First-principles data

Formula, Symmetry, Case, Functional, Remark, Energy relative to the ferromagnetic start [meV per Co atom]
CoAuAgSn2, P3m1, no spin, DFT (LDA), doubtful: it includes the strain energy of another functional's geometry, -0.08